DFT results

monoclinic BiBO3 [P21/c], Eu substituting for Bi, in the growth that favours it most / r2SCAN with HSE06 band edges / defect formation energy ΔH_D,q (q = 0, E_F = E_V): 0.53 eV / defect formation energy ΔH_D,q (q = -1, E_F = E_V): 2.99 eV / defect formation energy ΔH_D,q (q = -2, E_F = E_V): 6.93 eV
YAgIn [P63/mmc] / r²SCAN / ε″ (interband, 3 eV): 9.1 / ε″ (interband, 5 eV): 9.5
Heusler GdAu2In / r²SCAN (remark: the magnetic order is undecided) / maximum atomic magnetic moment μ_max: 7.08 Bohr magnetons / J_s: 0.00 T / modulus of the electron spin polarization P(E_F): 0.00 % / lowest energy among non-FM spin configurations, referenced to FM: -2 meV per magnetic atom
orthorhombic ScMgCu10 [Pmmm] / r²SCAN / theoretical VBM–CBM gap: 0.00 eV
monoclinic Sn5O6 [P21/c], at 300 K / r2SCAN+rVV10 / size of cubic forces relative to harmonic forces in per cent for classical thermal motion: 16 / percent of heat-carrying phonon scattering due to four-phonon processes: 9 / percentage of κ_lat carried by phonon coherences: 5
rhombohedral NaEuS2 [R-3m] / r²SCAN / ω_p: 1.44 eV / root-mean-square Fermi velocity: 1.64 ×10⁵ m/s / λ × ρ_0: 46.4 ×10⁻¹⁶ Ω m² / smallest principal plasma frequency: 0.74 eV / largest principal value of ω_p: 1.69 eV / ρλ product along the best axis: 37.1 ×10⁻¹⁶ Ω m²
cubic CuAl5Se8 [F-43m] / HSE / theoretical VBM–CBM gap: 1.62 eV
Gd2S3-type Sc2O3 [Pnma], at 300 K / r²SCAN / median v_g of heat-carrying phonons along the direction of lowest κ: 2.4 km s⁻¹ / median heat-carrier lifetime in the least thermally conductive direction: 1.2 ps
Ru3Al2B2 [Cmmm], neutral B vacancy, B-rich / r²SCAN / ΔE_f: -1.20 eV
InGaAs2(001) with a ScGa3 overlayer / r2SCAN with HSE06 band edges (remark: this method failed its lab check) / φ_Bn: -0.31 eV / φ_Bp: 0.83 eV
Be2Mn2Al3Rh5Se16 [P2/m] / r²SCAN / bulk modulus K: 85 GPa
cubic NpH2 [Fm-3m] / r²SCAN / Np 6d electron count per atom (filled states): 2.2 / centre of gravity of the occupied Np 6d states with respect to the Fermi energy: -3.33 eV / Np 5f electron count per atom (filled states): 4.1 / centre of gravity of the occupied Np 5f states with respect to the Fermi energy: -1.01 eV / H 1s electron count per atom (filled states): 1.0 / centre of gravity of the occupied H 1s states with respect to the Fermi energy: -4.85 eV
tetragonal Ca2AgGa7 [P-4m2], element: Ga / r2SCAN, with a core hole / average Ga 2p3/2 core-electron binding energy (CEBE) in the core-hole approach: 1116.41 eV / maximum Ga 2p3/2 BE difference between sites: 0.31 eV
Ag(111)/wolframite-type InTaO4(010) / r2SCAN+rVV10 with HSE06 band edges / φ_Bn: 2.21 eV
monoclinic CuHgI3 [C2/m] / r2SCAN+rVV10 / theoretical smallest direct gap: 1.16 eV / theoretical band gap in the presence of spin-orbit coupling: 1.09 eV
orthorhombic ScAlTa2O8 [Cmmm] / GGA-PBEsol / bulk modulus K: 211 GPa